Computed values

Q: What does r2SCAN with HSE06 band edges give for Nb on Ti's site in Ag2TiF6 [P42/mnm] (remark: further charges may be stable)?
A: The Franck–Condon shift for hole capture at charge 0 is 0.94 eV, the mean phonon energy of the q → q + 1 hole-capture transition with q = 0 is 56 meV and the lower-bound estimate of the Huang–Rhys parameter S for hole trapping in charge state 0 is 16.7.

Task: estimate the r2SCAN with HSE06 band edges result for Co replacing Zn in tetragonal SrZnAsF [No. 129].
Answer: Franck–Condon shift for hole capture at charge -1 0.29 eV, mean phonon energy of the q → q + 1 hole-capture transition with q = -1 20 meV and lower-bound estimate of the Huang–Rhys parameter S for hole trapping in charge state -1 14.5

Task: estimate the r2SCAN with HSE06 band edges result for Hf vacancy in LaCuHf2N4 [Cmcm].
Answer: Franck–Condon shift for hole capture at charge -3 0.22 eV, mean phonon energy of the q → q + 1 hole-capture transition with q = -3 36 meV, lower-bound estimate of the Huang–Rhys parameter S for hole trapping in charge state -3 6.2 and classical nonradiative hole-trapping barrier (defect charge -3 before capture) 0.10 eV